Crystal, Space group, System, measured, Functional, Result
Y₂WN₄, "Pnma, No. 62", -, -, "r²SCAN, harmonic", high-to-low edge ratio of the lowest-lying vibrational band gap at the r2SCAN level (1 if no gap opens) 1.3; DFT-r2SCAN zero point energy 69.4 meV atom⁻¹; phonon entropy at 298 K calculated with r2SCAN 140.7 J/(mol K)
HgGa₄Sb₄Te, "R3m, No. 160", -, -, "r²SCAN+rVV10, harmonic", high-to-low edge ratio of the lowest-lying vibrational band gap at the r2SCAN level (1 if no gap opens) 1.11; DFT-r2SCAN zero point energy 24.9 meV atom⁻¹; phonon entropy at 298 K calculated with r2SCAN 415 J/(mol K)
SrC₂-II, -, -, -, "r²SCAN+rVV10, harmonic", high-to-low edge ratio of the lowest-lying vibrational band gap at the r2SCAN level (1 if no gap opens) 5.33; DFT-r2SCAN zero point energy 71.5 meV atom⁻¹; phonon entropy at 298 K calculated with r2SCAN 81.6 J/(mol K)
Cu3InO6, R-3, -, -, "r²SCAN, harmonic", high-to-low edge ratio of the lowest-lying vibrational band gap at the r2SCAN level (1 if no gap opens) 1.29; DFT-r2SCAN zero point energy 66.2 meV atom⁻¹; phonon entropy at 298 K calculated with r2SCAN 200 J/(mol K)
Hf₃GeO₈, "I4̄2m, No. 121", -, -, "r²SCAN+rVV10, harmonic", high-to-low edge ratio of the lowest-lying vibrational band gap at the r2SCAN level (1 if no gap opens) 1.02; DFT-r2SCAN zero point energy 72.6 meV atom⁻¹; phonon entropy at 298 K calculated with r2SCAN 221 J/(mol K)
P₂O₅, "C2, No. 5", -, "P4O10 (hexagonal, R3c): standard entropy = 228.86 J/(mol K) (298.15 K)", "r²SCAN+rVV10, harmonic", high-to-low edge ratio of the lowest-lying vibrational band gap at the r2SCAN level (1 if no gap opens) 1.01; DFT-r2SCAN zero point energy 105.6 meV atom⁻¹; phonon entropy at 298 K calculated with r2SCAN 102.2 J/(mol K)
ScCoNi₄, "F4̄3m, No. 216", -, -, "r²SCAN, harmonic", high-to-low edge ratio of the lowest-lying vibrational band gap at the r2SCAN level (1 if no gap opens) 1.08; DFT-r2SCAN zero point energy 35.1 meV atom⁻¹; phonon entropy at 298 K calculated with r2SCAN 182.4 J/(mol K)
Ho₃Cu₄Ge₄, "Immm, No. 71", -, -, "r²SCAN, harmonic", high-to-low edge ratio of the lowest-lying vibrational band gap at the r2SCAN level (1 if no gap opens) 1; DFT-r2SCAN zero point energy 26.9 meV atom⁻¹; phonon entropy at 298 K calculated with r2SCAN 400 J/(mol K)
TiWFe₄Al₂, "P4/mmm, No. 123", -, -, "r²SCAN, harmonic", high-to-low edge ratio of the lowest-lying vibrational band gap at the r2SCAN level (1 if no gap opens) 1.04; DFT-r2SCAN zero point energy 50.9 meV atom⁻¹; phonon entropy at 298 K calculated with r2SCAN 168.8 J/(mol K)
LuBi₃O₆, "R3̄, No. 148", -, -, "r²SCAN, harmonic", high-to-low edge ratio of the lowest-lying vibrational band gap at the r2SCAN level (1 if no gap opens) 1.1; DFT-r2SCAN zero point energy 48.8 meV atom⁻¹; phonon entropy at 298 K calculated with r2SCAN 289 J/(mol K)
Ti2CuN, P63/mmc, -, -, "r²SCAN, harmonic", high-to-low edge ratio of the lowest-lying vibrational band gap at the r2SCAN level (1 if no gap opens) 1.39; DFT-r2SCAN zero point energy 55.9 meV atom⁻¹; phonon entropy at 298 K calculated with r2SCAN 94.0 J/(mol K)
PbBi₂MgO₈, "P1̄, No. 2", -, -, "r²SCAN, harmonic", high-to-low edge ratio of the lowest-lying vibrational band gap at the r2SCAN level (1 if no gap opens) 1.06; DFT-r2SCAN zero point energy 61.0 meV atom⁻¹; phonon entropy at 298 K calculated with r2SCAN 260 J/(mol K)
Zr2BeGeTe, P-6m2, element: Ge, -, "r²SCAN+rVV10, harmonic", high-to-low edge ratio of the lowest-lying vibrational band gap at the r2SCAN level (1 if no gap opens) 1.38; DFT-r2SCAN zero point energy 44.9 meV atom⁻¹; phonon entropy at 298 K calculated with r2SCAN 138.0 J/(mol K); r2SCAN Ge-projected mean phonon frequency ⟨ω⟩ 208 cm-1; Ge-sublattice mean force constant at the r2SCAN level 221 N/m; square root of the one-axis MSD of germanium atoms at 0 K calculated with the r²SCAN functional 0.0364 angstrom
LiIn₂GaF₆, "Fm3̄m, No. 225", element: Li, -, "r²SCAN, harmonic", high-to-low edge ratio of the lowest-lying vibrational band gap at the r2SCAN level (1 if no gap opens) 1.19; DFT-r2SCAN zero point energy 37.1 meV atom⁻¹; phonon entropy at 298 K calculated with r2SCAN 345 J/(mol K); r2SCAN Li-projected mean phonon frequency ⟨ω⟩ 193 cm-1; Li-sublattice mean force constant at the r2SCAN level 18 N/m
Zr₁₄N₁₉, "C2/m, No. 12", -, -, "r²SCAN, harmonic", high-to-low edge ratio of the lowest-lying vibrational band gap at the r2SCAN level (1 if no gap opens) 1; DFT-r2SCAN zero point energy 68.0 meV atom⁻¹; phonon entropy at 298 K calculated with r2SCAN 594 J/(mol K)
BaInAs, "Pnma, No. 62", -, -, "r²SCAN+rVV10, harmonic", high-to-low edge ratio of the lowest-lying vibrational band gap at the r2SCAN level (1 if no gap opens) 1.14; DFT-r2SCAN zero point energy 19.7 meV atom⁻¹; phonon entropy at 298 K calculated with r2SCAN 132.9 J/(mol K)